First-principles data

Within DFT-r2SCAN, (100)-oriented NiSi contact on (111)-oriented silicon, with carbon substituted for silicon at the interface (areal density 0.65 × 10¹⁴ cm⁻²) (remark: another sort of site lies lower; an idealized interface; this method failed its lab check) is found to have a change in the conduction-band Schottky barrier with dopant segregation (doped − undoped) of 0.06 eV.
B_Ge or B_Si substitutional defect at the CoSi₂(001)/Si₀.₅Ge₀.₅(001) interface (areal density 0.81 × 10¹⁴ cm⁻²) was studied in DFT-r2SCAN (remark: another sort of site lies lower; the Fermi level reaches a band edge; an idealized interface; this method failed its lab check), where its change in the conduction-band Schottky barrier with dopant segregation (doped − undoped) equals 0.14 eV.